formula  space group  method  result
Sr2ZrSi3O10  #2  r2SCAN  cell volume V (16 atoms) 192.5 Å³
GaAl3PSb3  #8  PET-MAD-S 1.6 (machine-learned potential)  cell volume V 430.4 Å³; number of formula units Z 2
Ba5Si8O21  #15  PBE0  cell volume V 2149 Å³; number of formula units Z 4
RhGa3  #136  MACE-MPA-0 (a learned potential that was trained on PBE), at its own relaxed structure and not DFT's  cell volume V 286.2 Å³; number of atoms in the cell 16